At the r²SCAN shifted to the HSE06 gap level, Co4SnSe8 in F-43m shows a direct optical absorption coefficient α at λ = 589 nm of 49 per μm and an ideal PCE at 0.5 μm absorber thickness (direct transitions only) of 12.4 %.